Simulation summary

We ran DFT (r2SCAN) on FePt2Ga (space group I4/mmm, tetragonal) and found that its unit cell volume is 114.1 Å³ and its number of formula units Z is 2.
When GaSe (space group C2/m) is calculated with rev-vdW-DF2, the unit cell volume (8 atoms) is 199.1 Å³ and the volume per atom is 24.89 Å³.